Calculated properties

monoclinic SiO<sub>2</sub> (silica) [Cm]
functional: r²SCAN
cell volume V (Z = 24): 1353 Å³

HgCdSSe [Pmm2]
functional: GGA-PBEsol
cell volume V: 107.4 Å³
number of formula units Z: 1
volume per atom: 26.85 Å³

tetragonal ordered Nb<sub>0.75</sub>Ta<sub>0.25</sub>Mo [P4/mmm]
functional: r²SCAN+SOC
cell volume V (8 atoms): 133.3 Å³
volume per atom: 16.66 Å³

trigonal Sn<sub>2</sub>GeSe<sub>3</sub> [P-3m1]
functional: GGA-PBE
cell volume V: 157.6 Å³
number of atoms in the cell: 6

HfWC [P31m]
functional: optPBE-vdW
cell volume V (Z = 3): 127.9 Å³

triclinic Ca<sub>2</sub>ZrTiGe<sub>2</sub>O<sub>10</sub> [P-1]
functional: HSE
cell volume V (16 atoms): 202.7 Å³

stannite Cu2CdSnS4 [I-42m]
functional: r²SCANh
cell volume V (Z = 2): 338.6 Å³

tetragonal ordered AlP<sub>0.8</sub>As<sub>0.2</sub> [I-4]
functional: PET-MAD-S 1.6 (machine-learned potential)
cell volume V: 419.5 Å³
number of atoms in the cell: 20
volume per atom: 20.97 Å³

C2H5CuINS [P31c]
functional: r²SCAN+rVV10
cell volume V (66 atoms): 937.2 Å³

YPt5 [P6/mmm]
functional: r²SCAN
cell volume V (6 atoms): 108.2 Å³

rhombohedral In<sub>4</sub>Ga<sub>4</sub>As<sub>4</sub>BiSb<sub>3</sub> [R3m]
functional: PET-OMat-S (machine-learned potential)
cell volume V (hexagonal axes): 1451 Å³
number of formula units Z: 3

cubic perovskite cesium europium chloride
functional: r²SCAN
cell volume V (Z = 1): 178.5 Å³
volume per atom: 35.70 Å³

tetragonal Zr<sub>2</sub>VSi<sub>2</sub> [P4/mbm]
functional: r²SCAN
cell volume V (Z = 2): 169.4 Å³

orthorhombic Sr<sub>4</sub>TaVN<sub>2</sub>O<sub>6</sub> [Amm2]
functional: HSE
cell volume V: 395.2 Å³
number of atoms in the cell: 28
volume per atom: 14.11 Å³

orthorhombic Cs<sub>2</sub>IrO<sub>3</sub> [Immm]
functional: r²SCAN
cell volume V (Z = 2): 261.0 Å³

LaZrPt [P4/nmm]
functional: r²SCAN
cell volume V (6 atoms): 155.6 Å³

orthorhombic LaHgS<sub>2</sub> [Pmma]
functional: HISS
cell volume V (8 atoms): 203.4 Å³

monoclinic In<sub>5</sub>Ge [P2/m]
functional: HSE
cell volume V (6 atoms): 153.1 Å³
volume per atom: 25.51 Å³

rhombohedral ZnS (zinc sulfide) [R3m]
functional: r²SCAN+D3(BJ)-ATM
cell volume V (hexagonal axes): 464.6 Å³
number of atoms in the cell: 24

YTa2Ga2 [I4/mmm]
functional: r²SCAN
cell volume V: 196.0 Å³
number of formula units Z: 2

orthorhombic PbSr<sub>2</sub>RhO<sub>5</sub> [Immm]
functional: GGA-PBEsol
cell volume V: 259.7 Å³
number of atoms in the cell: 18

trigonal TiSi<sub>2</sub>C<sub>3</sub> [P3m1]
functional: optB88-vdW
cell volume V (12 atoms): 136.6 Å³

NaLiMnI4 [I-4]
functional: GGA-PBEsol
cell volume V (Z = 2): 550.4 Å³
volume per atom: 39.31 Å³

tetragonal SrLa<sub>2</sub>Y<sub>2</sub>Al<sub>2</sub>SiO<sub>12</sub> [I4<sub>1</sub>/acd]
functional: HSE
cell volume V (160 atoms): 2165 Å³
volume per atom: 13.53 Å³